[r2SCAN with HSE06 band edges] Li3SbO4 (lithium orthoantimonate) (P2/c), point defect Cl(O), Wyckoff site 4g, x = 0.26, y = 0.14, z = 0.02: unpaired electron number in the q = +1 state = 0.00, unpaired electron number in the q = 0 state = 1, unpaired electron number in the q = -1 state = 0.00
[r2SCAN with HSE06 band edges] Rb2Li14Pb3O14 (Immm), Sb on Pb's site, site 2c at 0.5 0.5 0 (remark: further charges may be stable): unpaired electron number in the q = +1 state = 0.00, unpaired electron number in the q = 0 state = 1
[r2SCAN with HSE06 band edges] ZnInAlO4 (Cmcm), point defect Mg(In) (remark: further charges may be stable): unpaired electron number in the q = 0 state = 1, unpaired electron number in the q = -1 state = 0.00
[r2SCAN+rVV10 with HSE06 band edges] CdZnSe2 (Pmn21), point defect Se(Cd) (remark: further charges may be stable): unpaired electron number in the q = +2 state = 0.00, unpaired electron number in the q = +1 state = 1, unpaired electron number in the q = 0 state = 0.00, unpaired electron number in the q = -2 state = 0.00
[r2SCAN with HSE06 band edges] SrAs2O6 (P-31m), Mo on As's site: unpaired electron number in the q = +1 state = 0.00, unpaired electron number in the q = 0 state = 1
[r2SCAN+rVV10 with HSE06 band edges] Rb3Ac2BiS6 (C2/m), point defect Va(S), Wyckoff position 8j (0.23, 0.34, 0.71): unpaired electron number in the q = +2 state = 0.00, unpaired electron number in the q = +1 state = 1, unpaired electron number in the q = 0 state = 0.00, unpaired electron number in the q = -2 state = 0.00
[r2SCAN with HSE06 band edges] Bi2(SO4)(TeO3)2 (C2/c), point defect Va(Te) (remark: further charges may be stable): unpaired electron number in the q = +2 state = 2, unpaired electron number in the q = +1 state = 1, unpaired electron number in the q = 0 state = 2, unpaired electron number in the q = -4 state = 0.00
[r2SCAN+rVV10 with HSE06 band edges] SrCaTeSe (R3m), Se vacancy (remark: further charges may be stable): unpaired electron number in the q = +2 state = 0.00, unpaired electron number in the q = +1 state = 1, unpaired electron number in the q = 0 state = 0.00
[r2SCAN with HSE06 band edges] Nb2MoO8 (P1), point defect Fe(Nb), Wyckoff position 1a (0.37, 0.13, 0.26): unpaired electron number in the q = 0 state = 3, unpaired electron number in the q = -1 state = 4, unpaired electron number in the q = -2 state = 5
[r2SCAN with HSE06 band edges] Zn2VN3 (Cmc21), V vacancy: unpaired electron number in the q = +3 state = 0.00, unpaired electron number in the q = +1 state = 0.00, unpaired electron number in the q = 0 state = 1, unpaired electron number in the q = -1 state = 0.00, unpaired electron number in the q = -3 state = 0.00
[r2SCAN with HSE06 band edges] BiB3O6 (Pca21), Be on B's site, site 4a at 0.0 0.82 0.08 (remark: further charges may be stable): unpaired electron number in the q = 0 state = 1, unpaired electron number in the q = -1 state = 0.00
[r2SCAN+rVV10 with HSE06 band edges] Au2O(SeO3)2 (Pba2), point defect N(O), Wyckoff position 4c at (0.12, 0.62, 0.36): unpaired electron number in the q = +1 state = 0.00, unpaired electron number in the q = 0 state = 1, unpaired electron number in the q = -1 state = 0.00
[r2SCAN with HSE06 band edges] BaAl4O7 (Pmn21), point defect Va(Ba): unpaired electron number in the q = -1 state = 1, unpaired electron number in the q = -2 state = 0.00
[r2SCAN+rVV10 with HSE06 band edges] PtOF2 (Pca21), point defect O(F), Wyckoff position 4a (0.16, 0.73, 0.17) (remark: further charges may be stable): unpaired electron number in the q = 0 state = 1, unpaired electron number in the q = -1 state = 0.00
[r2SCAN with HSE06 band edges] MgP2O6 (C2/c), interstitial O: unpaired electron number in the q = +1 state = 1, unpaired electron number in the q = 0 state = 0.00, unpaired electron number in the q = -2 state = 0.00
[r2SCAN with HSE06 band edges] Ga4SiO8 (C2/m), point defect Cl(O), crystallographic site 4i, (x, y, z) = (0.35, 0, 0.54): unpaired electron number in the q = +1 state = 0.00, unpaired electron number in the q = 0 state = 1, unpaired electron number in the q = -1 state = 0.00